First-principles data

## V5Ge in Cmmm, #65
r²SCAN results
unit-cell volume (Z = 2): 159.8 Å³
volume per atom: 13.32 Å³

## HgCd3 in Pm-3m
r²SCAN results
unit-cell volume: 88.04 Å³
number of atoms in the cell: 4

## double perovskite Ba2CaOsO6
GGA-PBEsol results
unit-cell volume (40 atoms): 581.0 Å³

## Sn6CuTeSe in P-6, #174
r2SCAN+SOC results
unit-cell volume (9 atoms): 237.9 Å³

## GeC in Cmc21, #36
r²SCAN results
unit-cell volume (Z = 12): 286.4 Å³

## Ti6RhAs2 in P-62m, #189
r²SCAN results
unit-cell volume: 144.5 Å³
number of atoms in the cell: 9

## MgZnSnO4 in P4322, #95
r²SCAN results
unit-cell volume (28 atoms): 320.6 Å³
volume per atom: 11.45 Å³

## K24Ir8O33 in Cmm2
r²SCAN results
unit-cell volume (Z = 2): 2298 Å³

## demicheleite-(Br) (BiSBr)
DFT-LDA results
unit-cell volume: 305.4 Å³
number of atoms in the cell: 12
volume per atom: 25.45 Å³

## C6H7ClO3 in Pnma
r2SCAN+rVV10 results
unit-cell volume: 676.6 Å³
number of formula units Z: 4

## Li6Bi2SC4O16 in Fd-3, #203
MACE-MPA-0 (machine-learned potential) results
unit-cell volume: 2637 Å³
number of formula units Z: 8

## HfTaC2 in P-3m1, #164
GGA-PBE results
unit-cell volume (4 atoms): 49.28 Å³

## cubic InAs in F-43m, #216
r2SCAN+rVV10 results
unit-cell volume (8 atoms): 225.1 Å³

## Ca2SCl2 in R-3m, #166
r2SCAN+D3(BJ) results
unit-cell volume (hexagonal axes): 383.0 Å³
number of formula units Z: 3
volume per atom: 25.53 Å³

## Y6O5F8 in P1
r²SCAN results
unit-cell volume: 248.7 Å³
number of atoms in the cell: 19
volume per atom: 13.09 Å³

## Ru4Ni3PtAl8 in I4/mmm, #139
r²SCAN results
unit-cell volume: 408.8 Å³
number of formula units Z: 2
volume per atom: 12.78 Å³

## GdZnPO in R-3m, #166
GGA-PBEsol results
unit-cell volume (hexagonal axes, Z = 6): 393.7 Å³

## CdHgS2 in P-4m2, #115
GGA-PBEsol results
unit-cell volume (4 atoms): 100.6 Å³

## BaNiIrGe2 in I-4m2
r²SCAN results
unit-cell volume: 209.8 Å³
number of atoms in the cell: 10

## Hf6NbZn5 in Immm
r²SCAN results
unit-cell volume (Z = 2): 435.8 Å³
volume per atom: 18.16 Å³

## SrGa2O4 in P21/c, #14
BLYP results
unit-cell volume (Z = 8): 862.4 Å³

## Ba2MgBi2 in Ibam, #72
r2SCAN+rVV10 results
unit-cell volume: 783.0 Å³
number of formula units Z: 4

## C9H9CuIN3 in P-1, #2
r2SCAN+rVV10 results
unit-cell volume (Z = 2): 502.8 Å³

## Zr4N in Pm-3m
r²SCAN results
unit-cell volume: 94.79 Å³
number of atoms in the cell: 5

## euclase (BeAlSiO4(OH))
r2SCAN0 results
unit-cell volume (Z = 4): 306.7 Å³

## C40 VSi2 in P6422
mBEEF results
unit-cell volume (Z = 3): 111.4 Å³
volume per atom: 12.38 Å³

## RhBe6 in P-6m2, #187
r²SCAN results
unit-cell volume (7 atoms): 61.11 Å³

## Ti2Nb3Co5 in P4/mmm
r²SCAN results
unit-cell volume (10 atoms): 133.9 Å³

## RbK5Na4Lu14O26 in Pm, #6
r2SCANh results
unit-cell volume: 715.0 Å³
number of atoms in the cell: 50
volume per atom: 14.30 Å³

## Ti4InSiN2 in P-6m2, #187
GGA-PBEsol results
unit-cell volume (8 atoms): 104.2 Å³

## MgHg5S3Se3 in P3m1, #156
GGA-PBEsol results
unit-cell volume: 319.3 Å³
number of formula units Z: 1
volume per atom: 26.61 Å³

## ZnV3O7 in Pnma, #62
r2SCANh results
unit-cell volume: 531.1 Å³
number of atoms in the cell: 44